MACE-MPA-0 (machine-learned potential) run on double perovskite Sr2GdNbO6 finished: shear modulus (Hill average) = 62.90 GPa, Young's modulus (Hill average) = 162.0 GPa, Poisson's ratio (Hill average) = 0.288
r²SCAN run on Ni4Ge3Te [Pmm2] finished: width of hyperbolic range = 0.00 eV, mean interband ε2 from 800 to 2500 nm = 35
r²SCAN run on Ca2SnO4 (calcium orthostannate) [P42/ncm] finished: field gradient Vzz (Ca) = 2.40 ×10²¹ V/m², field gradient's asymmetry (Ca) = 0.53, quadrupole coupling size (Ca) = 2.37 MHz, highest NQR line (Ca) = 0.493 MHz, field gradient Vzz (Sn) = -8.64 ×10²¹ V/m², field gradient's asymmetry (Sn) = 0.52
PBEsol run on PtTeSe4, Li substituting for Pt in a sheet, 12.5% Li finished: work function = 5.21 eV
HSE06 run on Y2Sc2AlN5 [Immm] finished: calculated smallest direct gap = 1.759 eV
r²SCAN run on As_Si substitutional impurity at the TaSi2(10-10)∥Si(001) interface, 1.12 × 10¹⁴ atoms per square centimeter (remark: an idealized interface; this method failed its lab check) finished: electron barrier = 0.43 eV, hole barrier = 0.35 eV
r²SCAN run on B1 yttrium mononitride finished: hole mass (harmonic mean over directions) = 0.377 m_e
r2SCAN+U+rVV10 shifted to the HSE06 gap run on MnInCl6 [C2] finished: calculated onset above band gap = 0.15 eV, onset of direct absorption at 10 per μm = 2.56 eV, direct absorption at 589 nm = 0.00 per μm, efficiency of an ideal solar cell 0.5 μm thick by direct absorption = 18.2 %
r²SCAN run on Zr2Rh12Si7 [P-3] finished: resistivity times mean free path along worst axis = 139 ×10⁻¹⁶ Ω m²
r²SCAN run on ScHfSnC [P-3m1] finished: electrons per atom (filled shells, Sc 3d) = 1.8, band centre from the Fermi level (filled shells, Sc 3d) = -2.37 eV, electrons per atom (filled shells, Hf 5d) = 2.9, electrons per atom (filled shells, Sn 5s) = 1.5, band centre from the Fermi level (filled shells, Sn 5s) = -7.51 eV, electrons per atom (filled shells, Sn 5p) = 2.8
r2SCAN+rVV10 run on Fr2PaCl6 [P-3m1] finished: field gradient Vzz (Fr) = -2.20 ×10²¹ V/m², field gradient's asymmetry (Fr) = 0.00, field gradient Vzz (Cl) = 2.76 ×10²¹ V/m², field gradient's asymmetry (Cl) = 0.50, quadrupole coupling size (Cl) = 5.45 MHz, highest NQR line (Cl) = 2.84 MHz
r²SCAN run on Zr2V4Co3N3 [C2/c] finished: formation energy = -0.88 eV per atom
r²SCAN run on EuGaAl3 [I4mm] finished: field gradient Vzz (Eu) = 3.75 ×10²¹ V/m², field gradient's asymmetry (Eu) = 0.00, quadrupole coupling size (Eu) = 81.9 MHz, highest NQR line (Eu) = 24.6 MHz, field gradient Vzz (Ga) = -0.46 ×10²¹ V/m², field gradient's asymmetry (Ga) = 0.00
r2SCAN+rVV10 run on Ba4PbBr10 [Immm] finished: energy above hull = 32 meV/atom, cohesive energy = 4.01 eV/atom, density = 4.72 g/cm³, formation energy with spin-orbit coupling = -2.201 eV/atom
r²SCAN run on Mn2FePt9 [P4/mmm] finished: nearest neighbours (Fe–Pt) = 2.74 Å, nearest neighbours (Pt–Pt) = 2.74 Å, nearest neighbours (Mn–Pt) = 2.76 Å
r2SCAN+U run on Li2CuNiF6 [P21/c] finished: field gradient Vzz (Li) = -0.112 ×10²¹ V/m², field gradient's asymmetry (Li) = 0.66, quadrupole coupling size (Li) = 0.108 MHz, highest NQR line (Li) = 0.058 MHz, field gradient Vzz (Cu) = -22.9 ×10²¹ V/m², field gradient's asymmetry (Cu) = 0.33
r²SCAN run on MoSi2-type Ti2Pd [I4/mmm] finished: absorption of a small sphere in water (400 to 700 nm) = 16 μm²/μm³, absorption of a small sphere in water (700 to 1350 nm) = 3.9 μm²/μm³
PBEsol run on K2NaOBr [P4/mmm] finished: lattice constant a = 5.272 Å, lattice constant c = 4.455 Å, density = 2.643 g/cm³, mean distance to the nearest neighbour = 2.636 Å
r2SCAN+rVV10 with HSE06 band edges run on AlICl6 [P21], selenium at the chlorine position, lattice site 2a (0.31 0.71 0.47), host decomposition products as atomic reservoirs (remark: further charges may be stable) finished: formation energy with Fermi level in mid gap = 2.82 eV
HSE06 run on Hg4Cu [I4/mmm] finished: volume = 21.7 Å³ per atom
r2SCAN+rVV10 run on C7H7NO3 [P-1] finished: shear modulus = 7.7 GPa, Young's modulus = 20.2 GPa, Poisson ratio = 0.31, density = 1.62 g/cm³, hydrostatic bulk modulus = 15.1 GPa, universal anisotropy index = 6.2
a hydrogen-like model (on r2SCAN+rVV10's band mass) run on HgCdSe2 [P-4m2], interstitial Cu (remark: a hydrogen-like estimate) finished: defect's donor level, below the conduction-band bottom = 0.00 eV, defect's deepest level, from the nearer band edge = 0.00 eV
r2SCAN+rVV10 run on a-HfZrTiOx (Hf:Zr:Ti = 51:39:10) (remark: a learned potential made the glass) finished: density = 7.359 g/cm³, Young's modulus = 135.603 GPa, mean coordination of the cations = 6.390, mean bond length = 2.106 Å, formation energy = -3.650 eV/atom
r²SCAN run on AlAs0.246P0.754 [F-43m], substitutionally disordered alloy finished: mixing energy = 3.7 meV/atom, interaction parameter = 0.040 eV per shared site, density = 2.71 g/cm³, volume above Vegard's law = -0.1 %
HSE06 run on MoRu5Si4 [P4/mmm] finished: calculated band gap = 0.00 eV
r2SCAN+rVV10 with HSE06 band edges run on cubic PbS(100)/cubic PbTe(100) heterojunction finished: valence offset (film less substrate) = 0.245 eV, conduction offset (film less substrate) = 0.303 eV; vs experimental value: the interface of PbS with PbTe: valence band offset = 0.32 eV (PbS's edge is the higher, film, superlattice, derived from fitted carrier densities, magnetic-field-dependent Hall effect)
MACE-MPA-0 (machine-learned potential) run on GaBiTe2 [R-3m] finished: bulk modulus = 30 GPa
BEEF-vdW run on NbRu4CuAl4 [Amm2], (010) surface, 8.4 Å thick layer (remark: doubtful: it includes the strain energy of another functional's geometry) finished: surface energy = 2.10 J/m²
r²SCAN run on Ag2AuAlF6 [C2/m] finished: field gradient Vzz (Ag) = -6.98 ×10²¹ V/m², field gradient's asymmetry (Ag) = 0.67, field gradient Vzz (Al) = 2.24 ×10²¹ V/m², field gradient's asymmetry (Al) = 0.03, quadrupole coupling size (Al) = 7.96 MHz, highest NQR line (Al) = 2.39 MHz
r²SCAN run on PdF4 (palladium tetrafluoride) [Fdd2] finished: calculated least direct gap = 1.32 eV
r2SCAN+U+rVV10 run on CsCoScCl6 [C2] finished: quadrupole coupling size (Co) = 83.3 MHz, highest NQR line (Co) = 17.8 MHz, field gradient Vzz (Sc) = -0.097 ×10²¹ V/m², field gradient's asymmetry (Sc) = 0.70, quadrupole coupling size (Sc) = 0.516 MHz, highest NQR line (Sc) = 0.105 MHz
r²SCAN run on CaRhCu4 [F-43m] finished: permittivity at 633 nm (ε1) = -9.7, permittivity at 633 nm (ε2) = 20